DFT results

vasilite (Pd16S7) by r2SCAN meta-GGA => α_V/3 at 300 K 12.3 ppm/K, mean coefficient of linear thermal expansion from 300 to 1000 K 13.0 ppm/K, fully quasi-harmonic thermal expansion coefficient at 300 K 13.5 ppm/K, electronic contribution to the CTE 0.1 ppm/K, mode-averaged Grüneisen parameter ⟨γ⟩ at T = 300 K 2.11, rate of pressure rise with temperature at constant volume at 300 K 5.2 MPa/K
YCsH4 [No. 127] by r2SCAN+U ΔSCF, scaled to measurement (remark: in a strongly distorted host) => estimated energy of the first Ce³⁺ 4f–5d absorption band 2.43 eV